HSE06+SOC predicts that the In<sub>x</sub>Ga<sub>1−x</sub>As (x = 0.9375)/In<sub>x</sub>Al<sub>1−x</sub>P (x = 0.75) heterojunction (substrate: AlAs<sub>0.375</sub>Sb<sub>0.625</sub>(001)) has a conduction band offset ΔE<sub>c</sub> (positive if lower in In<sub>0.9375</sub>Ga<sub>0.0625</sub>As) of 0.785 eV, a valence band offset ΔE<sub>v</sub> (positive if lower in In<sub>0.75</sub>Al<sub>0.25</sub>P) of 0.443 eV, a calculated bandgap of In<sub>0.9375</sub>Ga<sub>0.0625</sub>As of 0.334 eV and a calculated bandgap of In<sub>0.75</sub>Al<sub>0.25</sub>P of 1.56 eV.
HSE06+SOC predicts that the InAs<sub>1−x</sub>P<sub>x</sub> (x = 0.75)/In<sub>0.1875</sub>Al<sub>0.6875</sub>Ga<sub>0.125</sub>As heterojunction (substrate: InP(001)) has a conduction band offset ΔE<sub>c</sub> (positive if lower in InAs<sub>0.25</sub>P<sub>0.75</sub>) of 0.624 eV, a valence band offset ΔE<sub>v</sub> (positive if lower in In<sub>0.1875</sub>Al<sub>0.6875</sub>Ga<sub>0.125</sub>As) of -0.014 eV, a calculated bandgap of InAs<sub>0.25</sub>P<sub>0.75</sub> of 1.094 eV and a calculated bandgap of In<sub>0.1875</sub>Al<sub>0.6875</sub>Ga<sub>0.125</sub>As of 1.703 eV.
HSE06+SOC predicts that the CdS/ZnSe<sub>1−x</sub>Te<sub>x</sub> (x = 0.5625) heterojunction (substrate: InP(001)) has a conduction band offset ΔE<sub>c</sub> (positive if lower in CdS) of 0.947 eV, a valence band offset ΔE<sub>v</sub> (positive if lower in ZnSe<sub>0.4375</sub>Te<sub>0.5625</sub>) of -1.146 eV, a calculated bandgap of CdS of 2.092 eV and a calculated bandgap of ZnSe<sub>0.4375</sub>Te<sub>0.5625</sub> of 1.893 eV.
HSE06+SOC predicts that Si0.75Ge0.25/Si0.625Ge0.375 on Si(001) has a conduction band offset ΔE<sub>c</sub> (positive if lower in Si<sub>0.75</sub>Ge<sub>0.25</sub>) of 0.0479 eV, a valence band offset ΔE<sub>v</sub> (positive if lower in Si<sub>0.625</sub>Ge<sub>0.375</sub>) of -0.127 eV, a calculated bandgap of Si<sub>0.75</sub>Ge<sub>0.25</sub> of 0.935 eV and a calculated bandgap of Si<sub>0.625</sub>Ge<sub>0.375</sub> of 0.856 eV.
HSE06+SOC gives the ZnSe/Si<sub>1−x</sub>Ge<sub>x</sub> (x = 0.96875) heterojunction (substrate: GaAs(110)) (remark: this method failed a lab check: barrier for electrons) a conduction band offset ΔE<sub>c</sub> (positive if lower in ZnSe) of -0.0414 eV.
HSE06+SOC predicts that the ZnS<sub>0.25</sub>Se<sub>0.625</sub>Te<sub>0.125</sub>/ZnSe heterojunction (substrate: GaAs(001)) has a conduction band offset ΔE<sub>c</sub> (positive if lower in ZnS<sub>0.25</sub>Se<sub>0.625</sub>Te<sub>0.125</sub>) of -0.00234 eV, a valence band offset ΔE<sub>v</sub> (positive if lower in ZnSe) of 0.160 eV, a calculated bandgap of ZnS<sub>0.25</sub>Se<sub>0.625</sub>Te<sub>0.125</sub> of 2.16 eV and a calculated bandgap of ZnSe of 2.32 eV.
a dielectric-dependent hybrid+SOC predicts that the SrZrO<sub>3</sub>/LaIn<sub>x</sub>Y<sub>1−x</sub>O<sub>3</sub> (x = 0.25) heterojunction (substrate: LaIn<sub>0.25</sub>Y<sub>0.75</sub>O<sub>3</sub>(001)) (remark: this method failed a lab check: barrier for electrons) has a conduction band offset ΔE<sub>c</sub> (positive if lower in SrZrO<sub>3</sub>) of 0.796 eV.
HSE06+SOC predicts that the InAs<sub>1−x</sub>P<sub>x</sub> (x = 0.4375)/In<sub>x</sub>Ga<sub>1−x</sub>As (x = 0.625) heterojunction (substrate: AlP<sub>0.25</sub>Sb<sub>0.75</sub>(001)) has a conduction band offset ΔE<sub>c</sub> (positive if lower in InAs<sub>0.5625</sub>P<sub>0.4375</sub>) of -0.142 eV, a valence band offset ΔE<sub>v</sub> (positive if lower in In<sub>0.625</sub>Ga<sub>0.375</sub>As) of -0.196 eV, a calculated bandgap of InAs<sub>0.5625</sub>P<sub>0.4375</sub> of 0.744 eV and a calculated bandgap of In<sub>0.625</sub>Ga<sub>0.375</sub>As of 0.407 eV.
a dielectric-dependent hybrid+SOC gives Sr0.5Ca0.5HfO3/KNbO3 on AgTa0.25Nb0.75O3(001) (remark: this method failed a lab check: barrier for electrons) a conduction band offset ΔE<sub>c</sub> (positive if lower in Sr<sub>0.5</sub>Ca<sub>0.5</sub>HfO<sub>3</sub>) of -3.080 eV.
HSE06+SOC gives the In<sub>x</sub>Ga<sub>1−x</sub>As (x = 0.5625)/InP heterojunction (substrate: InP(110)) a conduction band offset ΔE<sub>c</sub> (positive if lower in In<sub>0.5625</sub>Ga<sub>0.4375</sub>As) of 0.320 eV, a valence band offset ΔE<sub>v</sub> (positive if lower in InP) of 0.456 eV, a calculated bandgap of In<sub>0.5625</sub>Ga<sub>0.4375</sub>As of 0.608 eV and a calculated bandgap of InP of 1.384 eV.
HSE06+SOC predicts that the In<sub>x</sub>Ga<sub>1−x</sub>P (x = 0.4375)/GaAs<sub>1−x</sub>Sb<sub>x</sub> (x = 0.125) heterojunction (substrate: AlAs(110)) has a conduction band offset ΔE<sub>c</sub> (positive if lower in In<sub>0.4375</sub>Ga<sub>0.5625</sub>P) of -0.183 eV, a valence band offset ΔE<sub>v</sub> (positive if lower in GaAs<sub>0.875</sub>Sb<sub>0.125</sub>) of -0.658 eV, a calculated bandgap of In<sub>0.4375</sub>Ga<sub>0.5625</sub>P of 1.90 eV and a calculated bandgap of GaAs<sub>0.875</sub>Sb<sub>0.125</sub> of 1.06 eV.
HSE06+SOC predicts that the ZnSe/Zn<sub>0.3125</sub>Cd<sub>0.6875</sub>S<sub>0.75</sub>Se<sub>0.25</sub> heterojunction (substrate: ZnSe(001)) has a conduction band offset ΔE<sub>c</sub> (positive if lower in ZnSe) of -0.628 eV, a valence band offset ΔE<sub>v</sub> (positive if lower in Zn<sub>0.3125</sub>Cd<sub>0.6875</sub>S<sub>0.75</sub>Se<sub>0.25</sub>) of 0.363 eV, a calculated bandgap of ZnSe of 2.323 eV and a calculated bandgap of Zn<sub>0.3125</sub>Cd<sub>0.6875</sub>S<sub>0.75</sub>Se<sub>0.25</sub> of 2.059 eV.
a dielectric-dependent hybrid+SOC predicts that the PbZr<sub>x</sub>Ti<sub>1−x</sub>O<sub>3</sub> (x = 0.5)/SrHfO<sub>3</sub> heterojunction (substrate: SrHfO<sub>3</sub>(001)) (remark: this method failed a lab check: barrier for electrons) has a conduction band offset ΔE<sub>c</sub> (positive if lower in PbZr<sub>0.5</sub>Ti<sub>0.5</sub>O<sub>3</sub>) of 2.012 eV.
HSE06+SOC predicts that the AlAs<sub>1−x</sub>Sb<sub>x</sub> (x = 0.5)/GaP<sub>1−x</sub>Sb<sub>x</sub> (x = 0.5) heterojunction (substrate: InP(001)) has a conduction band offset ΔE<sub>c</sub> (positive if lower in AlAs<sub>0.5</sub>Sb<sub>0.5</sub>) of -0.149 eV, a valence band offset ΔE<sub>v</sub> (positive if lower in GaP<sub>0.5</sub>Sb<sub>0.5</sub>) of -0.350 eV, a calculated bandgap of AlAs<sub>0.5</sub>Sb<sub>0.5</sub> of 1.566 eV and a calculated bandgap of GaP<sub>0.5</sub>Sb<sub>0.5</sub> of 1.067 eV.